Simulation summary

tetragonal Zr3Ni12In intermetallic (P4/mmm) by r²SCAN → conventional cell volume 204.0 Å³, number of atoms in the cell 16, volume per atom 12.75 Å³
ZrHfGaC (P3m1) by HSE06 → volume of the unit cell (Z = 4) 265.8 Å³
trigonal yttrium indium nitride (Y2InN3) (P-3m1) by PET-OMat-S (machine-learned potential) → cell volume V (Z = 2) 170.0 Å³, volume per atom 14.16 Å³
monoclinic Ca2Fe3P2RuSi2 (C2) by PET-OMat-S (machine-learned potential) → volume of the unit cell 304.7 Å³, number of formula units Z 2
orthorhombic Ag2CdS4Si (Pna2_1) by r²SCAN → volume of the unit cell 714.2 Å³, number of atoms in the cell 32
Ta2W3Ni4 (I4mm) by r²SCAN → volume of the unit cell 250.7 Å³, number of formula units Z 2
hexagonal ScHf5 intermetallic (P-62m) by HSE06 → unit cell volume (6 atoms) 137.7 Å³
tetragonal Zr8NiPdGa2 intermetallic (P422) by MACE-MPA-0 (machine-learned potential) → cell volume 240.5 Å³, number of atoms in the cell 12
cubic Li2PdAl intermetallic (F-43m) by r²SCAN → volume of the unit cell (16 atoms) 223.2 Å³, volume per atom 13.95 Å³
triclinic Cl2GaI2Y (P-1) by r2SCAN+rVV10 → conventional cell volume (Z = 2) 419.6 Å³
monoclinic thallium barium iodide (Tl2Ba3I8) (C2) by r²SCAN → unit cell volume (Z = 2) 1166 Å³
rhombohedral aluminum gallium zinc oxide (AlGaZnO4) (R3m) by PET-MAD-S 1.6+D3(BJ) (machine-learned potential) → unit cell volume (hexagonal axes) 214.3 Å³, number of formula units Z 3, volume per atom 10.20 Å³
rhombohedral Bi6O8Se (R-3) by r²SCAN → cell volume (hexagonal axes) 874.7 Å³, number of formula units Z 3
Nb3SiC (Cmcm) by r²SCAN → unit cell volume 288.0 Å³, number of formula units Z 4
triclinic manganese titanium selenide (Mn2TiSe4) (P-1) by PBEsol → volume of the unit cell 128.6 Å³, number of formula units Z 1
monoclinic lithium chromium molybdenum oxide (Li3CrMo2O6) (C2/m) by PBEsol (remark: not the ground state) → conventional cell volume 210.3 Å³, number of atoms in the cell 24, volume per atom 8.763 Å³
monoclinic lutetium hafnium vanadium oxide (Lu7HfV8O24) (Pm) by r²SCAN → volume of the unit cell (40 atoms) 433.6 Å³
B20 MnSi (P213) by r²SCAN → cell volume (Z = 4) 94.64 Å³
monoclinic strontium iron oxide (SrFe2O4) (C2/m) by r²SCAN → unit cell volume 402.6 Å³, number of formula units Z 4, volume per atom 14.38 Å³
zinc-blende CdO by PBE → unit cell volume 137.5 Å³, number of formula units Z 4, volume per atom 17.19 Å³
zinc-blende SeZn (F-43m) by PET-OMat-S (machine-learned potential) → cell volume V 189.1 Å³, number of formula units Z 4, volume per atom 23.63 Å³
trigonal Pd3S8Sb2 (P-3m1) by HSE06+D3(BJ) → cell volume V (Z = 1) 309.9 Å³
tetragonal AgGaSe4Si (I-4) by r²SCAN → volume of the conventional unit cell 349.7 Å³, number of atoms in the cell 14, volume per atom 24.98 Å³
tetragonal Sc3IrRhPb intermetallic (P4mm) by r²SCAN → unit cell volume 116.4 Å³, number of formula units Z 1
cubic rubidium sodium oxide (Rb3NaO) (Pm-3m) by r²SCAN → unit-cell volume (Z = 1) 199.3 Å³
tetragonal Ca6MgHg2 intermetallic (I4/mcm) by r²SCAN → unit cell volume (Z = 4) 1209 Å³, volume per atom 33.58 Å³
Ag2TiSeTe2 (Cmc21) by PBEsol → cell volume V (24 atoms) 665.1 Å³
orthorhombic TiMoAl2 intermetallic (Imm2) by PET-OMat-S (machine-learned potential) → cell volume V (Z = 2) 125.7 Å³
CsCl-type AlRh by r²SCAN → unit cell volume (2 atoms) 26.46 Å³
cubic NiNb intermetallic (Pm-3m) by PBEsol → unit cell volume 28.12 Å³, number of atoms in the cell 2, volume per atom 14.06 Å³
AgLiO (P4/mmm) by PBEsol → conventional cell volume 35.63 Å³, number of atoms in the cell 3, volume per atom 11.88 Å³
monoclinic SSe7Ta4 (Cm) by PBE+D3(BJ) → volume of the unit cell 508.5 Å³, number of formula units Z 2, volume per atom 21.19 Å³